Formula, Space group, Theory, Result
Zn2LaPtGa, No. 107, rVV10, cell volume V 205.2 Å³; number of atoms in the cell 10; volume per atom 20.52 Å³
tetragonal perovskite strontium hafnium oxide, -, r2SCANh, volume of the conventional unit cell (20 atoms) 272.2 Å³
In2Se2S, R3m, r2SCAN+rVV10, volume of the conventional unit cell (hexagonal axes) 397.0 Å³; number of formula units Z 3
ZrRuZn5, No. 123, PET-OMat-S (machine-learned potential), cell volume 120.4 Å³; number of atoms in the cell 7
Ba2CuAgBi2, P-6m2, DFT-HSE06, conventional cell volume 195.1 Å³; number of atoms in the cell 6; volume per atom 32.51 Å³
BaPd2S4, P21/m, DFT-r2SCAN, cell volume (Z = 2) 314.4 Å³; volume per atom 22.46 Å³
Be15Sn16BP32, No. 81, DFT-r2SCAN, conventional cell volume (64 atoms) 1262 Å³
Cr8Fe3Ge3Si2, Pm-3m, DFT-PBE, conventional cell volume 197.8 Å³; number of atoms in the cell 16; volume per atom 12.36 Å³
TaGeSi, No. 129, DFT-r2SCAN, cell volume V (Z = 2) 96.36 Å³
gamma-TiAl, P4/mmm, DFT-r2SCAN, cell volume 32.12 Å³; number of formula units Z 1
Y2Rh3Ge, No. 166, DFT-PBEsol, "conventional cell volume (hexagonal axes, Z = 3) 310.5 Å³"
diphosphorus pentaselenide, No. 14, DFT-PBE, cell volume 916.7 Å³; number of atoms in the cell 28
NaSbTe2, R3m, DFT-r2SCAN, "unit cell volume (hexagonal axes, 12 atoms) 387.7 Å³"
cupric chromate, No. 11, r2SCAN+U+rVV10, cell volume 140.6 Å³; number of atoms in the cell 12; volume per atom 11.72 Å³
In3AlP2As2, Cm, DFT-PBEsol, volume of the unit cell (16 atoms) 403.8 Å³
GaGeAs, R-3m, DFT-r2SCAN, conventional cell volume (hexagonal axes) 413.5 Å³; number of formula units Z 6